We ran r²SCAN on YAuSi in Immm and found that its electric field gradient V_zz at Y is -1.38 ×10²¹ V/m², its yttrium electric field gradient (EFG) asymmetry parameter is 0.83 and its electric field gradient V_zz at Si is -0.81 ×10²¹ V/m².
When monoclinic intermetallic Ca2Mg3Au4 in P21/c is calculated with r²SCAN, the electric field gradient V_zz at Ca is 0.69 ×10²¹ V/m², the calcium electric field gradient (EFG) asymmetry parameter is 0.90, the Ca quadrupolar coupling constant C_Q (absolute value) is 0.684 MHz and the max. NQR freq. (Ca) is 0.134 MHz.
When monoclinic NaLiHSiB3O8 in P21/c is calculated with r²SCAN, the electric field gradient V_zz at Na is -1.57 ×10²¹ V/m², the sodium electric field gradient (EFG) asymmetry parameter is 0.50, the Na quadrupolar coupling constant C_Q (absolute value) is 3.95 MHz, the max. NQR freq. (Na) is 2.06 MHz, the electric field gradient V_zz at Li is -0.063 ×10²¹ V/m² and the lithium electric field gradient (EFG) asymmetry parameter is 0.77.
When rhombohedral Na2LiPuBr6 (sodium lithium plutonium bromide) in R3 is calculated with r²SCAN+U, the electric field gradient V_zz at Li is 0.007 ×10²¹ V/m², the lithium electric field gradient (EFG) asymmetry parameter is 0.96, the Li quadrupolar coupling constant C_Q (absolute value) is 0.0069 MHz and the max. NQR freq. (Li) is 0.0039 MHz.
When monoclinic Cs6AgBr5 (cesium silver bromide) in C2/m is calculated with r²SCAN+rVV10, the electric field gradient V_zz at Ag is -0.05 ×10²¹ V/m² and the silver electric field gradient (EFG) asymmetry parameter is 0.13.
We ran r²SCAN+rVV10 on C10H20Cl2N2O2Si2 in P21/c and found that its electric field gradient V_zz at O is 10.8 ×10²¹ V/m², its oxygen electric field gradient (EFG) asymmetry parameter is 0.73, its O quadrupolar coupling constant C_Q (absolute value) is 6.70 MHz, its max. NQR freq. (O) is 1.85 MHz, its electric field gradient V_zz at Cl is 12.2 ×10²¹ V/m² and its chlorine electric field gradient (EFG) asymmetry parameter is 0.08.
We ran r²SCAN on rhombohedral intermetallic IrPd3Ga4 in R3 and found that its electric field gradient V_zz at Pd is 3.82 ×10²¹ V/m², its palladium electric field gradient (EFG) asymmetry parameter is 0.35, its Pd quadrupolar coupling constant C_Q (absolute value) is 61.0 MHz and its max. NQR freq. (Pd) is 17.9 MHz.
When triclinic RbAg2(CO3)2 in P-1 is calculated with r²SCAN, the electric field gradient V_zz at C is 2.83 ×10²¹ V/m² and the carbon electric field gradient (EFG) asymmetry parameter is 0.29.